Compound, Symmetry, Theory, Remark, Result
orthorhombic CoPt3Sn4, #64, r²SCAN, -, unit cell volume 624.6 Å³; number of atoms in the cell 32; volume per atom 19.52 Å³
monoclinic ScBi3Se2Te4, #6, r2SCAN+D3(BJ), -, unit cell volume 318.6 Å³; number of atoms in the cell 10
orthorhombic TcN (technetium mononitride), #44, r²SCAN, -, unit cell volume (Z = 2) 46.08 Å³; volume per atom 11.52 Å³
FePtNi2, Pmmm, MACE-MPA-0 (machine-learned potential), -, unit cell volume (Z = 1) 50.23 Å³
ReSb5O12(SO4)4, P-1, r²SCAN, -, unit cell volume 475.4 Å³; number of atoms in the cell 38; volume per atom 12.51 Å³
orthorhombic perovskite strontium hafnate, #62, MACE-MPA-0+D3(BJ) (machine-learned potential), -, unit cell volume (20 atoms) 273.1 Å³
rhombohedral Sb10Se3, #166, PBE+D3(BJ), -, unit cell volume (hexagonal axes) 1106 Å³; number of atoms in the cell 39; volume per atom 28.35 Å³
monoclinic Cs2Hg3I8, #8, HSE06+D3, it relaxed far from the starting structure, unit cell volume (26 atoms) 1108 Å³
rhombohedral HgCd3S2Se2, #160, r²SCAN, -, unit cell volume (hexagonal axes) 523.8 Å³; number of formula units Z 3
In2Zr6As3S6, P63/m, r²SCAN, -, unit cell volume (34 atoms) 785.4 Å³
tetragonal KRbAu2, #123, PET-OMAD-S (machine-learned potential), -, unit cell volume 124.3 Å³; number of formula units Z 1
rhombohedral ZrNb2SiC4, #160, optPBE-vdW, -, "unit cell volume (hexagonal axes, 24 atoms) 268.6 Å³; volume per atom 11.19 Å³"
La2Sc2Sn2O, I4/mmm, r²SCAN, -, unit cell volume (Z = 2) 342.2 Å³; volume per atom 24.44 Å³
orthorhombic CdZn3Te2Se2, #25, r²SCAN, -, unit cell volume 216.3 Å³; number of atoms in the cell 8; volume per atom 27.04 Å³
rhombohedral GeIn2Te4, #160, rev-vdW-DF2, -, unit cell volume (hexagonal axes) 629.1 Å³; number of atoms in the cell 21
tetragonal Tl2CdSnS4, #121, r2SCAN+rVV10, -, unit cell volume (16 atoms) 405.4 Å³
PbCdSnTe3, P3m1, HSE, -, unit cell volume (Z = 1) 189.1 Å³
tetragonal ZnCdTe2, #115, PET-MAD-S 1.6 (machine-learned potential), -, unit cell volume (4 atoms) 126.8 Å³
NaRhS2, P-3m1, LC-ωPBE, -, unit cell volume (4 atoms) 69.11 Å³; volume per atom 17.28 Å³
In4C, P-3, r²SCAN, -, unit cell volume (Z = 14) 1625 Å³
tetragonal LiNbN2, #141, r2SCAN+rVV10, -, unit cell volume (Z = 4) 159.5 Å³
rhombohedral BaZn2Al, #166, GGA-PBEsol, -, "unit cell volume (hexagonal axes, Z = 3) 290.8 Å³"
tetragonal Hf2CN, #129, PET-OMAD-S (machine-learned potential), -, unit cell volume (8 atoms) 94.49 Å³
NaInPb2, P4/mmm, r²SCAN, -, unit cell volume 111.6 Å³; number of atoms in the cell 4
orthorhombic RuPoBr6, #43, r2SCAN+rVV10, -, unit cell volume 1991 Å³; number of formula units Z 8
Au2Al, Fm-3m, HSE, -, unit cell volume (12 atoms) 220.8 Å³
Pb2CuWO6, I4/m, PET-MAD-S 1.6 (machine-learned potential), -, unit cell volume 256.1 Å³; number of formula units Z 2
CoWF6, R-3, PET-OMat-S (machine-learned potential), -, "unit cell volume (hexagonal axes, Z = 3) 355.4 Å³"
trigonal Ba3Cu2Ga, #164, r²SCAN, -, unit cell volume 451.8 Å³; number of formula units Z 2
tetragonal Rb2ZrIBr5, #107, r2SCAN+rVV10, -, unit cell volume 626.4 Å³; number of atoms in the cell 18; volume per atom 34.80 Å³
monoclinic La4Pd2Ga5, #10, r²SCAN, -, unit cell volume 265.4 Å³; number of atoms in the cell 11
monoclinic BaCaS4, #13, HSE, -, unit cell volume 320.2 Å³; number of atoms in the cell 12